PtLiF6 [R-3, No. 148] by r2SCAN -> K_0 24 GPa
C13H16N2O3 [P-1, No. 2] by r2SCAN+rVV10 -> K_0 16 GPa
orthorhombic GaAgS2 by r2SCAN -> K_0 67 GPa [experiment: GaAgS2 (chalcopyrite, I-42d): bulk modulus 60 GPa]
ZnNi2Ti3 [P4/mmm, No. 123] by r2SCAN -> K_0 143 GPa
Sr7LaFeNb15O48 [P1] by r2SCAN -> K_0 126 GPa
Zn8Nb3Ta [P3m1, No. 156] by r2SCAN -> K_0 158 GPa
ZnYMgCa [F-43m, No. 216] by SevenNet-l3i5 (machine-learned potential) -> K_0 37 GPa
ZnCo2Gd2 [Immm, No. 71] by r2SCAN -> K_0 78 GPa
Pd5ZnAs [P4/mmm, No. 123] by MACE-MPA-0 (machine-learned potential) -> K_0 138 GPa
La2Zn5Sn [Cmcm] by r2SCAN -> K_0 71 GPa
ZnSiP [C2/m, No. 12] by r2SCAN -> K_0 70 GPa
Cu2PtSc3 [P-3m1, No. 164] by r2SCAN -> K_0 113 GPa
AlAg3Sr2 [Cm, No. 8] by r2SCAN -> K_0 45 GPa
scheelite-type HfSiO4 by r2SCAN -> K_0 257 GPa
chalcopyrite AlInAs2 [I-42d, No. 122] by r2SCAN+rVV10 -> K_0 69 GPa